Calculated properties

Formula	Symmetry	System	Method	Remark	Result
Cu1 Ni3	I4/mmm	-	DFT-HSE06	-	theoretical bandgap energy 0.00 eV
Ba2 Bi1 O6 Os1	R3̄	+1.5% uniaxial deformation along [11̄00]	SOGGA	not the ground state	total magnetic moment per atom 0.30 Bohr magnetons per atom
breithauptite (NiSb)	-	-	PBEsol + spin-orbit coupling	-	λ_e-ph 0.28; percentage of the electron-phonon coupling constant λ from the three lowest branches 41 %; superconducting transition temperature 0.00 K; anisotropic T_c 0.00 K; Sommerfeld constant γ including the electron-phonon factor (1 + λ) 2.9 mJ/(K² mol of formula units); N_↑(E_F) + N_↓(E_F) 0.48 per eV per atom
As4 Ba1 Pd1 Ti2	P6₃/mmc	-	DFT-r2SCAN	-	formation energy per atom -0.68 eV/atom
xenotime ErPO₄	-	carbon dopant on an oxygen site (CO), Δμ at the growth limit of lowest defect ΔH_f	r2SCAN with HSE06 band edges	further charges may be stable	charge-state +2 formation energy (E_F at the VB maximum) 0.42 eV; charge-state +1 formation energy (E_F at the VB maximum) 2.04 eV; charge-state 0 formation energy (E_F at the VB maximum) 4.41 eV; charge-state -1 formation energy (E_F at the VB maximum) 8.60 eV; charge-state -2 formation energy (E_F at the VB maximum) 13.88 eV
rock-salt CdS	-	sulfur vacancy (VS)	DFT-HSE06	further charges may be stable	(+1/+2) defect level above the top of the valence band 1.22 eV; (+1/+2) defect level below the bottom of the conduction band 0.01 eV; (0/+1) defect level above the top of the valence band 1.24 eV; (0/+1) defect level below the bottom of the conduction band 0.00 eV
Ag2 Au4 Ga1	C2/m	-	DFT-r2SCAN	-	electron occupation of the 4d subshell per silver atom 9.9; occupied Ag 4d band centre relative to E_F -4.55 eV; electron occupation of the 5d subshell per gold atom 9.7; occupied Au 5d band centre relative to E_F -4.57 eV; electron occupation of the 4s subshell per gallium atom 1.3; occupied Ga 4s band centre relative to E_F -7.07 eV
In1 Se2 Y1	R3̄m	-	DFT-r2SCAN	-	formation energy per atom -1.51 eV/atom
In2 Mg6 Ni1	P6̄2m	-	DFT-r2SCAN	-	energy width ΔE of the hyperbolic window 0.00 eV; average interband dielectric loss factor ε″ over the 800–2500 nm band 55
Cl1 Fr2 H1	R3̄m	-	DFT-r2SCAN	-	cell length a 4.830 Å; cell parameter along the c axis 23.96 Å
monoclinic Cr₃Te₄	-	-	r2SCAN+rVV10	-	C46 2.9 GPa
B4 Sb3 Zn1	P1	-	r2SCAN+rVV10	-	atomic volume 18.0 Å3/atom